Computed values

Task: estimate the GGA-PBEsol result for tetragonal Pd4Cu3Al2 (I4/mmm).
Answer: conventional cell volume (18 atoms) 237.4 Å³ and volume per atom 13.19 Å³

Q: What does GGA-PBEsol give for trigonal KLiMgTe2 (P3m1)?
A: The conventional cell volume (Z = 1) is 154.0 Å³.

Task: estimate the MS1 result for tetragonal Ru2CuNi (P4mm).
Answer: conventional cell volume (4 atoms) 49.01 Å³ and volume per atom 12.25 Å³

Task: estimate the GGA-PBEsol result for trigonal ordered Sr0.5Ca0.5AuPb (P-3m1).
Answer: conventional cell volume 155.3 Å³ and number of atoms in the cell 6

Q: What does r2SCAN+rVV10 give for rhombohedral Ca2TiNbO6 (R-3)?
A: The conventional cell volume (hexagonal axes) is 351.3 Å³, the number of atoms in the cell is 30 and the volume per atom is 11.71 Å³.

Q: What does PBE+D3 give for monoclinic ordered Al0.125In0.125Ga0.75P0.25As0.75 (Cm)?
A: The conventional cell volume (32 atoms) is 747.6 Å³ and the volume per atom is 23.36 Å³.

Task: estimate the r²SCAN result for orthorhombic Ba4TiSnO8 (Cmmm).
Answer: conventional cell volume 443.5 Å³ and number of atoms in the cell 28

Q: What does PET-MAD-S 1.6 (machine-learned potential) give for tetragonal ScAgCrWO8 (I-4m2)?
A: The conventional cell volume (Z = 2) is 315.2 Å³ and the volume per atom is 13.13 Å³.

Task: estimate the r2SCAN+U+rVV10 result for RbMnCl4 (P21/c).
Answer: conventional cell volume 318.6 Å³ and number of formula units Z 2

Task: estimate the r²SCAN result for Y3BN3F3 (P63/m).
Answer: conventional cell volume (20 atoms) 248.2 Å³

Q: What does r²SCAN give for tetragonal Ba4Nb3O10 (I4/mmm)?
A: The conventional cell volume is 501.5 Å³ and the number of atoms in the cell is 34.

Task: estimate the SevenNet-0 (machine-learned potential) result for hexagonal TiCrIr6 (P-6m2).
Answer: conventional cell volume (Z = 1) 114.1 Å³ and volume per atom 14.26 Å³

Task: estimate the HSE result for hexagonal FrScTe2 (P6_3/mmc).
Answer: conventional cell volume 294.1 Å³ and number of atoms in the cell 8

Task: estimate the rigid-ion Morse (force field) result for orthorhombic ordered Si0.25Ge0.75O2 (Cmmm).
Answer: conventional cell volume 219.4 Å³, number of atoms in the cell 24 and volume per atom 9.140 Å³

Q: What does GGA-PBEsol give for rhombohedral YInGa2O6 (R3)?
A: The conventional cell volume (hexagonal axes) is 346.1 Å³ and the number of formula units Z is 3.

Q: What does r2SCAN+rVV10 give for La3Sb3N (C2/m)?
A: The conventional cell volume is 814.5 Å³ and the number of formula units Z is 4.

Q: What does r²SCAN give for cubic Li2AuSb (F-43m)?
A: The conventional cell volume is 281.9 Å³ and the number of atoms in the cell is 16.

Q: What does r2SCAN+rVV10 give for RuTeS (P213)?
A: The conventional cell volume is 219.8 Å³ and the number of atoms in the cell is 12.

Q: What does PBEsol+D3 give for orthorhombic CuAgF2 (Pmma) (remark: doubtful: it relaxed to a cell whose proportions differ from the given one's by over 8%)?
A: The conventional cell volume is 95.84 Å³ and the number of atoms in the cell is 8.

Q: What does GGA-PBE give for orthorhombic YNbSi2 (Pmn2_1)?
A: The conventional cell volume (Z = 2) is 145.5 Å³.

Q: What does LDA give for trigonal HgCl2 (mercuric chloride) (P3m1)?
A: The conventional cell volume is 215.1 Å³ and the number of atoms in the cell is 9.

Task: estimate the r²SCAN result for rhombohedral AlTiO3I (R-3).
Answer: conventional cell volume (hexagonal axes) 735.8 Å³, number of atoms in the cell 36 and volume per atom 20.44 Å³

Task: estimate the r²SCAN result for Li2PbSnS2Se2 (P2).
Answer: conventional cell volume 385.1 Å³, number of atoms in the cell 16 and volume per atom 24.07 Å³

Task: estimate the GGA-PBE result for baddeleyite-type titanium dioxide (P2_1/c).
Answer: conventional cell volume 119.6 Å³ and number of formula units Z 4